Computed values

[PBE0] LiBO2 [R-3m]: conventional cell volume (hexagonal axes, 12 atoms) = 72.24 Å³
[PBEsol] LaPtP [No. 187]: unit cell volume = 61.68 Å³, number of atoms in the cell = 3
[r²SCAN] Ba₃P₂F₄ [No. 123]: cell volume V = 425.0 Å³, number of formula units Z = 2
[PBEsol] PbSnO3 [Imma]: unit cell volume (Z = 4) = 270.4 Å³, volume per atom = 13.52 Å³
[r²SCAN] LaNiSn [Pnma]: cell volume V (Z = 4) = 269.2 Å³
[MEAM (force field)] MoPd₇ [No. 139]: conventional cell volume = 236.2 Å³, number of formula units Z = 2
[r2SCAN+rVV10] Cs₄TeSe [No. 123]: unit cell volume = 318.3 Å³, number of formula units Z = 1
[r²SCAN] LaMnC2 [P41]: cell volume V = 231.8 Å³, number of atoms in the cell = 16, volume per atom = 14.49 Å³
[r²SCAN] ErAgPb [No. 216]: cell volume V (Z = 4) = 306.0 Å³, volume per atom = 25.50 Å³
[PBEsol] aluminum antimonide (AlSb) [No. 216]: cell volume V = 234.7 Å³, number of atoms in the cell = 8
[HSE06] Pb₁₅ZnZr₁₆O₄₈ [No. 44]: unit-cell volume (160 atoms) = 2314 Å³, volume per atom = 14.46 Å³
[SevenNet-l3i5 (machine-learned potential)] LaNiSnGe₂ [No. 107]: unit cell volume = 211.1 Å³, number of formula units Z = 2
[r2SCAN+rVV10] Tl₃InSe₄ [No. 121]: unit cell volume = 449.3 Å³, number of formula units Z = 2
[PBEsol] ordered MgS₀.₈Te₀.₂ [No. 82]: conventional cell volume (20 atoms) = 487.3 Å³, volume per atom = 24.36 Å³
[r²SCAN] Na₂Sn(BO₃)₂ [No. 148]: volume of the conventional unit cell (hexagonal axes, 33 atoms) = 354.8 Å³, volume per atom = 10.75 Å³
[HSE06] CuGaGeSiP₄ [No. 82]: unit cell volume (16 atoms) = 303.5 Å³
[PBE+D3(BJ)] trigonal Te [P3221]: conventional cell volume = 96.08 Å³, number of atoms in the cell = 3
[r²SCAN] K₃Na₂Ag₃Sn₄O₁₂ [No. 12]: unit cell volume = 682.6 Å³, number of formula units Z = 2
[PBEsol] ordered Sn₀.₅Ge₁.₅Pb₃ [No. 119]: volume of the unit cell (20 atoms) = 696.8 Å³, volume per atom = 34.84 Å³
[PET-OMat-S (machine-learned potential)] PtNi4Si10 [Immm]: volume of the unit cell = 418.3 Å³, number of formula units Z = 2
[SG4] kesterite Cu2CdGeSe4 [I-4]: volume of the conventional unit cell (16 atoms) = 363.2 Å³
[optB88-vdW] SnGe₄Si [No. 5]: unit cell volume = 562.8 Å³, number of formula units Z = 4
[r²SCAN] TlMo(PO4)3 [R-3]: unit cell volume (hexagonal axes) = 1471 Å³, number of atoms in the cell = 102
[PBEsol] Sc2TiPt3 [Immm]: unit cell volume (Z = 2) = 206.3 Å³